Computed values

When the (11-20) surface of Ni2AgCuAl6 (space group P3m1) (4.1 Å film) is calculated with HSE06 hybrid DFT, the electron work function is 4.6 eV.
We ran r2SCAN meta-GGA on the MoNbTa₂B₄ (100) surface (space group Amm2) (outermost layer NbB, subsurface TaB) and found that its electron work function is 3.5 eV.
When the Zr₂PbO₂ (105) surface (space group I4/mmm) is calculated with DFT (PBEsol), the electron work function is 4.1 eV.
We ran r2SCAN meta-GGA on the (101) surface of HfTiCu2Sn4 (space group P4mm) (ending in half a plane of Sn over CuSn) and found that its electron work function is 4.6 eV.
We ran r2SCAN meta-GGA on the (100) surface of K2CuNbS4 (space group Fddd) (4.1 Å film) and found that its electron work function is 3.6 eV.
When the AgDySi (101̄0) surface (space group P6̄2m) (6.0 Å thick layer) is calculated with DFT (PBEsol), the electron work function is 3.0 eV.
We ran r2SCAN meta-GGA on the (001) surface of Ca3Ga5 (space group Cmcm) (ending in CaGa over Ca) and found that its electron work function is 3.2 eV.
When the NiTa₄P (001) surface (space group P4/mcc) (outermost layer half a layer of NiP, subsurface 4 Ta) is calculated with r2SCAN meta-GGA, the electron work function is 4.4 eV.